crystal; system; observed; theory; remark; result
P42/mnm MoO2(100) on C2/m MgV2O6(001), fit 2; -; -; r²SCAN+rVV10 with HSE06 band edges; this method failed a lab check: a barrier's change between two metals on one substrate; "electron barrier 1.24 eV; hole barrier 2.74 eV"
Fm-3m Al(100) on Fm-3m NaI(100); -; -; r²SCAN+rVV10 with HSE06 band edges; this method failed a lab check: a barrier's change between two metals on one substrate; "electron barrier 2.37 eV; hole barrier 2.10 eV"
TaN on Ge(111); -; TaN on Ge: Schottky barrier for electrons = 0.22 eV (n-type, sputtered nitride with 54.2% N); r²SCAN with HSE06 band edges; this method failed a lab check: a barrier's change between two nitrides or other such compounds on Si or Ge; "electron barrier 0.571 eV; hole barrier 0.0812 eV"
Fm-3m ErSb(100) deposited on Fm-3m NiO(100); -; -; r²SCAN+rVV10 with HSE06 band edges; "this method failed a lab check: a barrier's change between two metals on one substrate; 4f levels left out"; "electron barrier 2.17 eV; hole barrier 2.46 eV"
HfSiS/1L antimonene junction; -; -; r²SCAN+rVV10 with HSE06 band edges; this method failed a lab check: a barrier's change between two contacts, against spectra; "electron barrier 1.19 eV; hole barrier 0.279 eV"
Im-3m Cr(100) deposited on Fm-3m MgO(100), fit 2; -; -; r²SCAN+rVV10 with HSE06 band edges; this method failed a lab check: a barrier's change between two metals on one substrate; "electron barrier 2.15 eV; hole barrier 4.55 eV"
Au(111)/BaO(110); -; -; r²SCAN+rVV10 with HSE06 band edges; -; electron barrier 1.72 eV
Cmcm YGe3(010) deposited on F-43m AlSb(100); -; -; r²SCAN+rVV10 with HSE06 band edges; this method failed a lab check: a barrier's change between two metals on one substrate; "electron barrier 1.08 eV; hole barrier 0.474 eV"
W(110)/1L WSi2N4 junction; -; -; r²SCAN+rVV10 with HSE06 band edges; this method failed a lab check: a barrier's change between two contacts, against spectra; "electron barrier 1.07 eV; hole barrier 1.63 eV"
Cu3Au(111)/GaN(10−10); -; -; r²SCAN+rVV10 with HSE06 band edges; -; electron barrier 1.53 eV
4H-SiC/amorphous Si0.6Lu0.4O1.8 interface; -; -; r²SCAN with hybrid band edges; "a learned potential made the glass; this method failed a lab check: barrier for electrons"; electron barrier 1.597 eV
C2/m Ni3Sn4(001) deposited on F-43m AlAs(100); -; -; r²SCAN+rVV10 with HSE06 band edges; this method failed a lab check: a barrier's change between two metals on one substrate; "electron barrier 1.09 eV; hole barrier 0.89 eV"
Pm-3m LaMg(110) deposited on R3m InSe(0001), fit 2; -; -; r²SCAN+rVV10 with HSE06 band edges; this method failed a lab check: a barrier's change between two metals on one substrate; "electron barrier 0.667 eV; hole barrier 0.457 eV"
Fm-3m Ag(111) deposited on R3m KBrO3(11-20); -; -; r²SCAN+rVV10 with HSE06 band edges; this method failed a lab check: a barrier's change between two metals on one substrate; "electron barrier 1.27 eV; hole barrier 3.51 eV"
Pmmn CuTe(001) on 4H SiC(10-10); -; -; r²SCAN+rVV10 with HSE06 band edges; this method failed a lab check: a barrier's change between two metals on one substrate; "electron barrier 1.45 eV; hole barrier 1.70 eV"
Cmcm ZrSi2(010) on P4/nmm BaHI(001); -; -; r²SCAN+rVV10 with HSE06 band edges; this method failed a lab check: a barrier's change between two metals on one substrate; "electron barrier 0.752 eV; hole barrier 2.74 eV"
GaN/amorphous Al0.9Mg0.1O1.24N0.14 interface; -; -; r²SCAN with hybrid band edges; "a learned potential made the glass; this method failed a lab check: barrier for electrons"; electron barrier 2.147 eV
P-6m2 WN(0001) deposited on Fd-3m Gd2Sn2O7(110); -; -; r²SCAN+rVV10 with HSE06 band edges; "this method failed a lab check: a barrier's change between two metals on one substrate; 4f levels left out"; "electron barrier 0.95 eV; hole barrier 3.61 eV"
P-3m1 Sb2Te(0001) on R-3m MgAl2Se4(0001); -; -; r²SCAN+rVV10 with HSE06 band edges; this method failed a lab check: a barrier's change between two metals on one substrate; "electron barrier 1.15 eV; hole barrier 0.81 eV"
Cl interstitial at the TiSi(111)/Si(001) interface; 1.12×10¹⁴ per cm²; -; DFT-HSE06; "another sort of site lies lower; a lone dopant may differ; an idealized interface; the same calculation in r2SCAN failed its lab check"; "electron barrier 0.50 eV; hole barrier 0.65 eV"
Fm-3m TaN(100) on R3c LiTaO3(11-20); -; -; r²SCAN+rVV10 with HSE06 band edges; this method failed a lab check: a barrier's change between two metals on one substrate; "electron barrier 0.66 eV; hole barrier 4.58 eV"
Fm-3m PrH2(111) deposited on Fm-3m CaO(100); -; -; r²SCAN+rVV10 with HSE06 band edges; "this method failed a lab check: a barrier's change between two metals on one substrate; 4f levels left out"; "electron barrier 1.68 eV; hole barrier 3.63 eV"
Ce(001)/LiCl(110); -; -; r²SCAN+rVV10 with HSE06 band edges; -; electron barrier 2.27 eV
Fd-3m YPt2(110) deposited on Cmcm InBr(010); -; -; r²SCAN+rVV10 with HSE06 band edges; this method failed a lab check: a barrier's change between two metals on one substrate; "electron barrier 0.79 eV; hole barrier 0.52 eV"